[the study of a defect in HSE06 (with r2SCAN's lattice and size correction)] RuSeTe (P213, No. 198), Se vacancy: distance of the Se vacancy's deepest level from a band edge, by HSE06 = 0.58 eV, defect's donor level by HSE06, below the conduction-band bottom = 0.75 eV